Calculated properties

Crystal; Space group; Theory; Result
GaMg9Sn2; P4/mmm; DFT (r2SCAN); conventional cell volume (12 atoms) 258.2 Å³
LiZn2Al; Pmmn; DFT (r2SCAN); "conventional cell volume 115.3 Å³; number of formula units Z 2"
C2FO4Rb; Pmc21; DFT (r2SCAN); conventional cell volume (Z = 2) 282.9 Å³
Bi2ClS3ScSe; Cm; DFT (PBEsol); "conventional cell volume 367.8 Å³; number of formula units Z 2"
SnV; I4/mmm; PET-OMat-S (machine-learned potential); "conventional cell volume (8 atoms) 155.7 Å³; volume per atom 19.46 Å³"
PdSbU; P63mc; r²SCAN+rVV10; conventional cell volume (6 atoms) 138.5 Å³
Mg3S2Se; R3m; DFT (PBEsol); "conventional cell volume (hexagonal axes, 18 atoms) 426.8 Å³; volume per atom 23.71 Å³"
CGeSi4; C2221; PET-OMAD-S (machine-learned potential); "conventional cell volume 390.7 Å³; number of formula units Z 4"